[r²SCAN] MgAg6In5 in C2/m: permittivity at 633 nm (ε1) = -24, permittivity at 633 nm (ε2) = 15
[r²SCAN] NbV5C4 in No. 83: density of states within about 0.2 eV of the Fermi level = 0.500 states/eV per atom
[r²SCAN] Sc3MgAg2 in No. 123: colour CIELAB (L*) = 75, colour CIELAB (a*) = 0.00, colour CIELAB (b*) = 6, colour CIELAB (C*) = 6
[LDA] spinel germanium nitride: lowest optical phonon at the zone centre (negative if imaginary) = 156.4 cm⁻¹
[PBEsol] Zr2W in No. 12: mean distance from the Zr site to its first shell of neighbours = 3.151 Å
[HSE06] amorphous Al3O3N, interstitial O, mean over sites (remark: this method missed its lab check in oxides; a learned potential made the glass; only 3 of 6 sites gave a value): vertical level above valence band (charge +1 to 0) = 3.49 eV, vertical level below conduction band (charge +1 to 0) = 1.27 eV, vertical level above valence band (charge 0 to +1) = 0.30 eV, vertical level below conduction band (charge 0 to +1) = 4.43 eV, vertical level above valence band (charge -1 to -2) = 4.00 eV, vertical level below conduction band (charge -1 to -2) = 0.42 eV
[r²SCAN] Y2FePdC in No. 123: interband ε2 (3 eV) = 10, interband ε2 (5 eV) = 6.3
[HSE06] YZnAlGe2 in No. 156: calculated band gap = 0.00 eV
[derived from AMSET without the carriers' screening of phonons (r2SCAN's bands fitted to HSE06's, with spin-orbit coupling), and from the phonons' Boltzmann equation (r2SCAN+rVV10)] Sr2SiS4 in No. 4, temperature: 600, bands: hse06, carriers: holes, doping: 19: peak figure of merit with holes at 600 K for the lattice scaled from 300 K = 0.276
[r²SCAN] VNiPt in No. 44: mean Bader basin volume (V) = 9.3 Å³, mean Bader basin volume (Ni) = 11.5 Å³, mean Bader basin volume (Pt) = 17.7 Å³
[r²SCAN] NaScS2 in No. 166, at 600 kelvin: median speed (heat carriers along the best direction) = 2.3 km/s, median lifetime (heat carriers along the best direction) = 1.9 ps
[r²SCAN] KLi2SiF8 in P-1: hole mass (at 4° from [110]) = 3.9 m_e, hole mass (at 4° from [1−10]) = 12 m_e